Simulation summary

| Compound | Symmetry | System | Functional | Result |
|---|---|---|---|---|
| C14H14ClNO4 | P-1 | - | r2SCAN+rVV10 | closest C–H contact distance 1.08 angstrom; closest C–O contact distance 1.21 angstrom; closest C–N contact distance 1.30 angstrom; smallest carbon–carbon separation d<sub>min</sub> 1.38 angstrom; closest C–Cl contact distance 1.75 angstrom |
| CuP2 | P21/c | at 300 K | DFT (r2SCAN) | median phonon MFP for thermal transport 60 nm; median velocity of the phonons responsible for heat conduction 3.4 km s⁻¹; thermal-conductivity-weighted median phonon lifetime 16 ps |